First-principles data

Crystal & Symmetry & Theory & Result \\
\hline
K$_{2}$TiRuO$_{6}$ & No. 225 & SevenNet-0 (machine-learned potential) & volume of the unit cell (40 atoms) 487.6 Å³; volume per atom 12.19 Å³ \\
Cu$_{3}$MgV$_{4}$O$_{14}$ & No. 1 & r²SCAN+U & volume of the unit cell 293.0 Å³; number of atoms in the cell 22 \\
KSrI$_{3}$ & No. 63 & r²SCAN+rVV10 & volume of the unit cell 852.6 Å³; number of formula units Z 4 \\
NaCl-type SrTe & - & PBEsol, at 300 K with vibrations, on the crystal relaxed again in that & volume of the unit cell 292.5 Å³; number of atoms in the cell 8 \\
Hf$_{3}$AlAs & No. 63 & HSE06 & volume of the unit cell 418.3 Å³; number of formula units Z 4 \\
Au$_{3}$SbSe$_{4}$ & No. 2 & r²SCAN+rVV10 & volume of the unit cell 784.3 Å³; number of atoms in the cell 32 \\
WMo & Cmmm & MACE-MPA-0 (machine-learned potential) & volume of the unit cell (4 atoms) 63.40 Å³ \\
H5AsCl2 & Imm2 & PBEsol+D3 & volume of the unit cell (16 atoms) 277.8 Å³ \\
NbPt & No. 123 & HSE06 & volume of the unit cell (Z = 1) 31.88 Å³ \\
ReIr$_{4}$ & No. 87 & r2SCAN & volume of the unit cell (Z = 2) 142.6 Å³; volume per atom 14.26 Å³ \\
Ba$_{6}$MoWO$_{12}$ & No. 148 & PET-MAD-S 1.6 (machine-learned potential) & volume of the unit cell (hexagonal axes) 1101 Å³; number of formula units Z 3 \\
Y3PtZn2 & P-3m1 & optB86b-vdW & volume of the unit cell (Z = 1) 129.8 Å³ \\
BaRhAu2 & R-3m & r²SCAN+SOC & volume of the unit cell (hexagonal axes, Z = 3) 301.3 Å³ \\
GaPO$_{3}$ & No. 4 & r2SCAN & volume of the unit cell (10 atoms) 145.3 Å³; volume per atom 14.53 Å³ \\
LiAlC & No. 216 & PET-OMat-S (machine-learned potential) & volume of the unit cell 119.1 Å³; number of formula units Z 4 \\
LaScPd2Ga2 & P-3m1 & PBEsol & volume of the unit cell 116.2 Å³; number of atoms in the cell 6 \\
In$_{2}$O$_{3}$ & No. 12 & PBEsol & volume of the unit cell 263.9 Å³; number of formula units Z 4 \\
KTlCO$_{3}$ & No. 12 & r²SCAN+rVV10 & volume of the unit cell 418.6 Å³; number of atoms in the cell 24 \\
fergusonite YNbO4 & C2/c & r2SCAN & volume of the unit cell (Z = 4) 295.4 Å³ \\
BaBiO3 & Pm-3m & PBE & volume of the unit cell 85.95 Å³; number of atoms in the cell 5; volume per atom 17.19 Å³ \\
ZrNb$_{3}$C$_{2}$P$_{2}$ & No. 156 & HSE06 & volume of the unit cell (8 atoms) 110.8 Å³; volume per atom 13.85 Å³ \\
Zn$_{2}$SnGeN$_{4}$ & No. 31 & r2SCAN & volume of the unit cell 197.9 Å³; number of atoms in the cell 16; volume per atom 12.37 Å³ \\
LaYIn$_{2}$S$_{6}$ & No. 31 & r²SCAN+SOC & volume of the unit cell 457.2 Å³; number of formula units Z 2 \\
MoWGe$_{4}$ & No. 65 & r²SCAN+SOC & volume of the unit cell 180.6 Å³; number of formula units Z 2 \\